Simulation summary

TaI2Br5 [I4mm] by r²SCAN+rVV10 => Ta–Br nearest-neighbor distance 2.37 Å, NN I–I separation 2.96 Å
Rb3W2O8 [C2/m] by DFT (r2SCAN) => shear modulus G 11 GPa, modulus of elasticity in tension 30 GPa
Ga5P4As [I-4m2, #119] by DFT (PBEsol) => polycrystalline shear wave velocity 3.398 km/s, Debye temperature (elastic) 409.6 K
Sr4Zr3O10 [I4/mmm], electrons by HSE06 + spin-orbit coupling => thermopower at room temperature for a doping level of 1e+18 cm⁻³ -467 uV/K, thermopower at room temperature for a doping level of 1e+19 cm⁻³ -271 uV/K, thermopower at room temperature for a doping level of 1e+20 cm⁻³ -104 uV/K, thermopower at room temperature for a doping level of 1e+21 cm⁻³ -33 uV/K